First-principles data

Crystal; Space group; System; Method; Result
TaMoCo5Pt; Amm2; -; PBEsol+DMFT; electronic specific heat coefficient Cel/T 34.912 mJ/(mol K²)
Nb4Ru5V; P4/mmm, tetragonal; -; r2SCAN; "energy above the convex hull 67 meV atom⁻¹; cohesion energy 6.44 eV atom⁻¹; density of states at the Fermi level 0.98 per eV per atom; unrenormalized Sommerfeld coefficient γ0 23.2 mJ/(mol K²); crystal density 10.06 g/cm3"
BeSe2Zn; P-4m2, tetragonal; -; r2SCAN; "CV,m at 50 K 23.2 J/(mol K); CV,m at 100 K 51.2 J/(mol K); CV,m at 200 K 77.6 J/(mol K); CV,m at 298 K 88.0 J/(mol K); CV,m at 600 K 96.4 J/(mol K); CV,m at 1000 K 98.4 J/(mol K)"
Cl2CrI; C2/m, monoclinic; -; harmonic phonons (r²SCAN+U+rVV10, with PBEsol+U's Born charges); "high-to-low edge ratio of the lowest vibrational band gap in r2SCAN with a Hubbard U correction (1 if no gap exists) 1.1; zero-point energy (r2SCAN+U) 33.7 meV atom⁻¹; vibrational entropy at 298 K (r2SCAN+U) 134.8 J/(mol K); CV at 298 K (harmonic, r²SCAN+U) 92.4 J/(mol K)"
K5WO6; C2/m; -; r2SCAN; "energy above the convex hull 92 meV atom⁻¹; cohesion energy 4.32 eV atom⁻¹; density of states at the Fermi level 0.66 per eV per atom; unrenormalized Sommerfeld coefficient γ0 18.7 mJ/(mol K²); crystal density 3.88 g/cm3; E_form (SOC) -1.872 eV atom⁻¹"
Ir4NiSi2; R-3m, rhombohedral; (0001) biaxial strain, ε∥ = +4.5%, ε⊥ = 0; PBEsol+DMFT; electronic specific heat coefficient Cel/T 12.523 mJ/(mol K²)
Zr7Sn; Fm-3m; -; r2SCAN; "energy above the convex hull 64 meV atom⁻¹; cohesion energy 5.53 eV atom⁻¹; density of states at the Fermi level 1.29 per eV per atom; unrenormalized Sommerfeld coefficient γ0 24.32 mJ/(mol K²); crystal density 6.90 g/cm3; E_form (SOC) -0.148 eV atom⁻¹"
HfMoTe10Ti3; P3m1, trigonal; -; PBEsol+DMFT; electronic specific heat coefficient Cel/T 18.65 mJ/(mol K²)
FeMn2Rh3; P4/mmm, tetragonal; -; r2SCAN; "energy above the convex hull 6 meV atom⁻¹; cohesion energy 4.95 eV atom⁻¹; density of states at the Fermi level 0.64 per eV per atom; unrenormalized Sommerfeld coefficient γ0 9.06 mJ/(mol K²); crystal density 9.52 g/cm3"
CuNi2Sn3; R-3c, rhombohedral; in the unit cell of Sn3CuAg2; PBEsol+DMFT; electronic specific heat coefficient Cel/T 14.214 mJ/(mol K²)
AgGd2Si3; Imm2, orthorhombic; -; r2SCAN; "energy above the convex hull 0.0 meV atom⁻¹; cohesion energy 4.79 eV atom⁻¹; density of states at the Fermi level 0.38 per eV per atom; unrenormalized Sommerfeld coefficient γ0 5.40 mJ/(mol K²); crystal density 6.93 g/cm3"
Ca2Ga4NiZn3; P-4m2, tetragonal; -; r2SCAN; "energy above the convex hull 69 meV atom⁻¹; cohesion energy 2.84 eV atom⁻¹; density of states at the Fermi level 0.41 per eV per atom; unrenormalized Sommerfeld coefficient γ0 9.7 mJ/(mol K²); crystal density 5.60 g/cm3"